Computed values

Task: estimate the r²SCAN result for the neutral point defect V_Fe in Cu2Sb-type MnFeAs (Fe-rich).
Answer: total magnetic moment change ΔM -2.9 Bohr magnetons

Task: estimate the r²SCAN result for the (001) surface of Al1 Au2 In1 Sr1 (P4/nmm, no. 129) (terminated by 2 In over Au).
Answer: electron work function 4.05 eV

Task: estimate the r2SCAN with HSE06 band edges result for the point defect V_Ba in Ba1 N10 Si7 (Pc, no. 7) (remark: further charges may be stable).
Answer: E_ZPL (electron capture, initial charge -1) 3.68 eV, relaxation energy for electron capture in charge state -1 0.86 eV, average vibrational quantum for electron capture by a centre of charge -1 90 meV, classical energy barrier to non-radiative electron capture by the defect in charge state -1 2.29 eV, emission maximum assuming radiative electron capture by a center of charge -1 2.81 eV and emission bandwidth at 300 K for electron capture by a center of charge -1 0.68 eV

Task: estimate the HSE12s result for Ca3 Mo1 O6 (R-3, no. 148).
Answer: theoretical electronic band gap 4.37 eV

Task: estimate the r²SCAN result for Ti3TaPd (C2/m).
Answer: heat of formation -0.20 eV per atom

Task: estimate the r²SCAN result for the (0001) surface of Ni12Al11Si (P3) (no spin).
Answer: surface energy σ 2.28 J/m2

Task: estimate the r²SCAN result for Ba2 O2 S2 Si1 (P21/m, no. 11).
Answer: electric field gradient (EFG) Vzz at silicon nuclei -2.56 ×10²¹ V/m², asymmetry parameter of the electric field gradient at Si 0.75, electric field gradient (EFG) Vzz at oxygen nuclei 2.97 ×10²¹ V/m², asymmetry parameter of the electric field gradient at O 0.16, unsigned quadrupole coupling constant (QCC) of O 1.84 MHz and highest ν_NQR(O) 0.549 MHz

Task: estimate the LAK result for ordered NiS0.5Se0.5 (P-4m2, no. 115) (on the lattice of Pt2SSe) (remark: doubtful).
Answer: highest spin moment of any atom 0.808 Bohr magnetons

Task: estimate the r²SCAN result for NaSrCd2F8 (Pmmm).
Answer: 4d-projected electron count per Cd site in the occupied bands 9.9, Cd 4d-band center vs. EF (occupied states) -4.90 eV, 2p-projected electron count per F site in the occupied bands 5.7 and F 2p-band center vs. EF (occupied states) -1.45 eV

Task: estimate the GW (G0W0@r2SCAN) result for F5 Li1 Si1 (P-1, no. 2).
Answer: theoretical electronic band gap 13.61 eV

Q: What does r²SCAN give for Po1 Ti1 (P63/mmc, no. 194) (remark: One compound that might be among its lowest competing phases, Ti13Po24 (structure by analogy, space group P-1, with 37 atoms in its primitive cell), went uncalculated, so the energy above the hull may be too low)?
A: The distance to the convex hull is 142 meV/atom.

Task: estimate the HSE06 result for Na3 O12 P3 Sc2 (Cc, no. 9).
Answer: theoretical electronic band gap 6.84 eV

Q: What does r2SCAN+rVV10 give for Ag1 Cs2 S4 Ta1 (Fddd, no. 70) (at 300 K)?
A: The phonon thermal conductivity along the a axis is 0.72 W m-1 K-1, the lattice thermal conductivity κl in the b direction is 0.34 W m-1 K-1 and the lattice thermal conductivity along the c axis is 0.34 W m-1 K-1.

Q: What does r²SCAN give for the (110) surface of B4 Ni5 Pr2 (C2/m, no. 12) (terminated by B over Ni)?
A: The electron work function is 3.41 eV.

Q: What does r²SCAN give for Ca2ZnAl7 (P4mm)?
A: The real part of the dielectric constant at a wavelength of 633 nm is 8.7 and the ε″(633 nm) is 35.

Task: estimate the r2SCAN+rVV10 with HSE06 band edges result for Pm-3m CsPbF3(110) on I4/mmm Ca4Sb2O(001), fit 2.
Answer: VBO (CsPbF3 − Ca4Sb2O) -1.86 eV and CBO (CsPbF3 − Ca4Sb2O) -0.468 eV

Task: estimate the r2SCAN+rVV10 result for Ga2 In1 Se4 (Imm2, no. 44).
Answer: net magnetization 0.00 μB/atom

Task: estimate the r2SCAN with HSE06 band edges result for the point defect N_i in Ca5 N6 Si2 (C2/m, no. 12) (remark: further charges may be stable).
Answer: unpaired-spin count for q = +3 0.00, unpaired-spin count for q = +1 2, unpaired-spin count for q = 0 1, unpaired-spin count for q = -1 0.00 and unpaired-spin count for q = -3 0.00

Task: estimate the r²SCAN result for the (100) surface of Au1 Ba1 (Pnma, no. 62) (terminated by Ba over Au).
Answer: outward relaxation of surface Ba atoms relative to the slab center -0.09 Å

Task: estimate the r²SCAN result for La4 Pd2 Sn5 (C2/m, no. 12).
Answer: 46 component of the elastic stiffness tensor in Voigt notation 5.2 GPa

Task: estimate the r²SCAN result for C6 Nb5 Ti1 (C2/m, no. 12).
Answer: bulk modulus 304 GPa

Q: What does PBEsol+D3(BJ) give for Hg1 K2 Te2 (I4/mmm, no. 139)?
A: The average electron effective mass is 0.32 m_e.

Q: What does PBEsol give for Cd1 S3 Zn2 (Cc, no. 9) (at 2 GPa)?
A: The lowest optical phonon frequency at Γ (imaginary shown as negative) is 51.26 1/cm, the direction-averaged optical dielectric constant is 6.206 and the direction-averaged n(0) is 2.491.

Task: estimate the r2SCAN+rVV10 result for amorphous HfTaOx (Hf:Ta = 54:46) (remark: a learned potential made the glass).
Answer: amorphous limit of thermal conductivity (Cahill–Pohl) at 300 K 0.86 W m-1 K-1, glass-limit thermal conductivity from Cahill's formula for T ≫ ΘD 0.94 W m-1 K-1, vL 4.44 km/s and shear wave velocity 2.37 km/s